Within GGA-PBEsol, a neutral Se-on-Pb antisite defect (next to 4 Se and 2 Te) in Pb₄Se₃Te (space group Cmmm, orthorhombic) (32-site supercell, all Δμ = 0 relative to the elemental phases) is found to have a defect formation energy of 1.98 eV.
Within r²SCAN, a neutral Br vacancy in Rb₂NaRhBr₆ (space group P3̄m1, trigonal) (30-site supercell, all Δμ = 0 relative to the elemental phases) is found to have a defect formation energy of 2.06 eV.
A neutral Sb vacancy (site 3 of 3) in Sr2CaPd3Sb4 (space group P-4m2) (30-atom cell, from the pure elements) was studied in r²SCAN+SOC (remark: doubtful: it includes the strain energy of another functional's geometry), where its defect formation energy equals 1.97 eV.
Within r²SCAN+rVV10, a neutral Ba vacancy in barium titanium selenide (BaTiSe₃) (space group P6₃/mmc, hexagonal) (Ba-rich conditions) (remark: Another defect let the crystal relax to a form that is 11 meV per atom lower, so the crystal is unstable at 0 K, and these numbers are for the undistorted form) is found to have a defect formation energy of 6.51 eV.